We ran r²SCAN on scheelite-type SrCrO₄ and found that its shear modulus is 32 GPa and its Young's modulus is 85 GPa. When Au3 Rb3 Zn4 (space group P-3m1) is calculated with LDA, the shear modulus is 11 GPa and the Young's modulus is 30 GPa. When Ag1 Al1 F5 O1 Tl1 (space group Imma) is calculated with r2SCAN+rVV10, the shear modulus is 29 GPa and the Young's modulus is 70 GPa. We ran r²SCAN on Mn1 N1 Nb1 (space group P4/nmm) and found that its shear modulus is 122 GPa and its Young's modulus is 304 GPa.